Computed values

## HfZr3O (R-3)
DFT (r2SCAN) results
volume of the conventional unit cell (hexagonal axes, Z = 18): 1701 Å³

## ZrO2 (Pca21)
PET-OMAD-S (machine-learned potential) results
cell volume (Z = 4): 134.5 Å³

## MoV₆ (C2/m)
PET-MAD-S 1.6 (machine-learned potential) results
volume of the conventional unit cell: 193.3 Å³
number of formula units Z: 2

## C₂MoNb (P-6)
DFT-PBEsol results
conventional cell volume: 128.2 Å³
number of formula units Z: 3

## BCo₄La (P6/mmm)
DFT-PBEsol results
cell volume: 149.2 Å³
number of formula units Z: 2
volume per atom: 12.43 Å³

## AsCaCuF (P4/nmm)
r2SCAN+D3(BJ) results
cell volume V (Z = 2): 128.0 Å³

## CaOSZn (Pmm2)
MACE-MPA-0 (machine-learned potential) results
unit-cell volume (8 atoms): 140.2 Å³

## NiTe₂Zn (R3m)
SevenNet-0 (machine-learned potential) results
unit cell volume (hexagonal axes): 314.7 Å³
number of formula units Z: 3

## Bi₂LiNbO₆ (P2₁/c)
hybrid DFT (HSE06) results
cell volume: 255.6 Å³
number of formula units Z: 2
volume per atom: 12.78 Å³

## GeMoSi₃Ti₃ (Pmm2)
DFT-PBEsol results
unit-cell volume (Z = 1): 116.2 Å³

## rock salt NTi
TPSS results
unit cell volume: 76.51 Å³
number of atoms in the cell: 8
volume per atom: 9.564 Å³

## CaHgTl (P6₃mc)
DFT (r2SCAN) results
cell volume: 161.9 Å³
number of formula units Z: 2
volume per atom: 26.98 Å³

## Ni2AgRu4 (Imm2)
DFT (r2SCAN) results
unit cell volume: 186.4 Å³
number of atoms in the cell: 14
volume per atom: 13.31 Å³

## Ga6NP4As (R3)
DFT (r2SCAN) results
unit cell volume (hexagonal axes, Z = 3): 677.6 Å³

## In2Al2BAs5 (Cm)
DFT-PBEsol results
unit-cell volume: 452.7 Å³
number of formula units Z: 2
volume per atom: 22.64 Å³

## CN₂O₂Sm₂ (P-3m1)
DFT-PBEsol results
unit cell volume: 101.6 Å³
number of atoms in the cell: 7

## AlCuI₄ (I-4)
DFT (r2SCAN) results
volume of the unit cell (12 atoms): 454.2 Å³

## AgF₄Li (I4/mcm)
r2SCAN+rVV10 results
volume of the unit cell: 274.6 Å³
number of atoms in the cell: 24
volume per atom: 11.44 Å³

## BCaNRu (P4/nmm)
DFT-PBEsol results
cell volume V (8 atoms): 101.4 Å³
volume per atom: 12.68 Å³

## Ba₂NRuZn (P4/mmm)
SevenNet-l3i5 (machine-learned potential) results
remark: doubtful: it relaxed to a cell whose proportions differ from the given one's by over 8%
unit-cell volume: 128.1 Å³
number of atoms in the cell: 5

## Li3TaS4 (I-42m)
r2SCANh results
unit cell volume (Z = 2): 346.7 Å³

## InKO₂ (R3m)
hybrid DFT (HSE06) results
cell volume V (hexagonal axes, Z = 3): 175.8 Å³

## AlOCl (Pmmn)
SevenNet-0+D3(BJ) (machine-learned potential) results
volume of the unit cell: 89.03 Å³
number of atoms in the cell: 6

## K₃Nb₂O₉Ta (Cm)
SevenNet-0 (machine-learned potential) results
volume of the unit cell: 404.2 Å³
number of formula units Z: 2
volume per atom: 13.47 Å³

## RaSeS (P21/m)
r2SCAN+rVV10 results
volume of the unit cell (Z = 2): 191.9 Å³

## OSeU (P4/nmm)
DFT (r2SCAN) results
cell volume: 108.2 Å³
number of formula units Z: 2

## CdFrLiTe₂ (I-4m2)
r2SCAN+rVV10 results
unit cell volume (10 atoms): 341.2 Å³
volume per atom: 34.12 Å³

## BaSi₃Zn (I-4m2)
r2SCAN+D4+SOC results
unit cell volume (10 atoms): 203.1 Å³

## Hf₃O₉Pb₂Sn (P4/mmm)
DFT-PBE results
unit-cell volume (15 atoms): 214.1 Å³
volume per atom: 14.27 Å³

## Ag₂KS₄Sb (I-42m)
HSEsol results
unit-cell volume: 396.6 Å³
number of atoms in the cell: 16
volume per atom: 24.79 Å³

## Al₂C (P6₃/mmc)
DFT (r2SCAN) results
unit cell volume (6 atoms): 78.54 Å³
volume per atom: 13.09 Å³

## CeO₃Sr (Pnma)
DFT (r2SCAN) results
unit cell volume: 318.8 Å³
number of formula units Z: 4